formula	space group	system	theory	remark	result
a-TiO₂	-	C interstitial	HSE	this method missed its lab check; a learned potential made the glass; only 2 of 6 sites gave a value	σ of the vertical level E − EV over sites, q = -1 → 0 0.40 eV
orthorhombic CuK₂As	Cmcm, No. 63	-	r2SCAN+rVV10	-	elastic modulus c11 52.9 GPa; elastic modulus c12 11.7 GPa; elastic modulus c13 8.0 GPa; elastic modulus c22 48.9 GPa; elastic modulus c23 25.5 GPa; elastic modulus c33 39.1 GPa
monoclinic PtAgSe₂	C2/m, No. 12	-	r2SCAN+rVV10	-	calculated density 9.44 g/cm^3; formation energy with respect to competing phases 119 meV/atom; cohesive energy of the solid 3.89 eV/atom; DOS at the Fermi level 0.17 per eV per atom
orthorhombic InPd₄Mn	Cmcm, No. 63	-	r²SCAN	-	magnetic moment per atom 0.00 μ_B/atom
CrAsS3	Pnma	-	r2SCAN+rVV10	-	root-mean-square displacement of Cr along one axis at 298 K 0.091 Å; root-mean-square displacement of As along one axis at 298 K 0.124 Å; root-mean-square displacement of S along one axis at 298 K 0.102 Å
BiGaO2S	P4mm	-	r²SCAN	-	elastic modulus c11 185 GPa; elastic modulus c12 122 GPa; elastic modulus c13 62.0 GPa; elastic modulus c33 145 GPa; elastic modulus c44 30.0 GPa; elastic modulus c66 106 GPa
cubic ordered PdAl₀.₂₅Ga₀.₇₅	Im-3m, No. 229	-	HSE	-	calculated VBM–CBM gap 0.00 eV
orthorhombic Sn₆NiHo₂	Cmmm, No. 65	-	r²SCAN	-	unscreened intraband plasma energy 4.55 eV; smallest principal value of unscreened ħω_p 2.63 eV; energy of the lowest plasmon mode 14.25 eV; LSPR quality factor −ε′/ε″ (λ = 633 nm) 0.18; solar absorptance of an opaque sample 38 %; visible light transmittance of a 10 nm film 21 %
a-ZnSnO₃	-	substitutional Zr impurity at the Sn site, mean over sites, Fermi level at the valence band's top, against ω-Zr and grey Sn	r²SCAN	the same calculation in HSE06 failed its lab check; a learned potential made the glass	formation energy in charge state +1 -5.21 eV; formation energy in charge state 0 -5.37 eV
orthorhombic Au₅La₃	Fdd2, No. 43	-	r²SCAN	-	plasma energy ħω_p 2.35 eV; root-mean-square Fermi velocity 2.95 ×10⁵ m/s; figure of merit ρ0λ 28.6 ×10⁻¹⁶ Ω m²; ωp,min 2.09 eV; maximum plasma energy ħω_p 2.49 eV; electrical resistivity times electron mean free path (ρ·λ) for transport along the best axis 24.9 ×10⁻¹⁶ Ω m²
trigonal CoS₂O₆F₂	P-3, No. 147	-	r2SCAN+U+rVV10	-	monolayer total magnetic moment 3 μB per formula unit; monolayer thickness between outermost atomic centers 6.21 Å; layer strain upon isolation from the bulk -0.4 %; layer-to-layer distance in the crystal 6.66 Å; closest atomic contact between neighboring layers 2.90 Å
cubic ordered CdTe₀.₂₅Se₀.₇₅	P-43m, No. 215	(100) surface plane, outermost layer a half-occupied layer of Cd, subsurface TeSe, from the bulk band edges	HSE	-	surface ionization potential (IP) 5.74 eV
C14H20N2O10	P-1	-	r2SCAN+rVV10	-	NN H–O separation 0.97 Å; NN C–H separation 1.08 Å; NN C–O separation 1.23 Å; NN C–N separation 1.39 Å
hexagonal Au₃Co₂Zr₃	P-62m, No. 189	-	r²SCAN	-	width of the energy range where the principal components of Re ε differ in sign 0.00 eV; mean interband ε″ (800–2500 nm) 39
SrGeO3	P212121	-	r²SCAN	without LO-TO splitting	ω_max(Γ) 813 cm⁻¹
MnRu3	Pmmn	(201) surface	r²SCAN	-	E_surf 2.56 J m-2
trigonal ordered Mg₀.₅Zn₀.₅Se	P3m1, No. 156	at T = 300 K	r2SCAN+rVV10	-	frequency at 50% cumulative lattice thermal conductivity 51 cm⁻¹; frequency at 90% cumulative lattice thermal conductivity 93 cm⁻¹
tetragonal AlZn₂KO₄	I-42m, No. 121	-	LDA	-	calculated direct band gap 2.294 eV
hexagonal Rb₂Cs₄SbAs	P-6m2, No. 187	-	r2SCAN+rVV10	-	conduction-band effective mass parallel to the ab plane 0.22 m0; conduction-band effective mass along c 0.20 m0
MoCrMn4	F-43m	-	r2SCAN + SOC	-	MAE/V 2.45 MJ/m³; magnetocrystalline anisotropy energy 0.25 meV per magnetic atom
monoclinic GaBeCuSe₃	Cm, No. 8	-	r²SCAN	-	electron–LO-phonon coupling constant αe 0.235; electron polaron binding energy 9.0 meV; polaronic electron mass 0.17 m0; Fröhlich electron-phonon coupling parameter for holes 0.657; h⁺ polaron binding energy 26 meV; averaged LO-phonon energy ELO 38 meV
monoclinic ordered HfS₁.₂Se₀.₈	C2/m, No. 12	two-dimensional crystal, 1 monolayer	PET-OMat-S+D3(BJ) (machine-learned potential)	-	cleavage energy Ecl 0.40 J m-2
tetragonal AuAg₂SiSe₄	I-42m, No. 121	-	r2SCAN+rVV10	-	width of the energy range where the principal components of Re ε differ in sign 0.00 eV; mean interband ε″ (800–2500 nm) 7.3
tetragonal HgCdTe₂(100) [zincblende (110)]/orthorhombic InS(010) interface	-	-	r2SCAN+rVV10	-	interfacial work of separation 0.496 J m-2; shortest interfacial contact distance 2.54 Å; interface dipole barrier -1.16 eV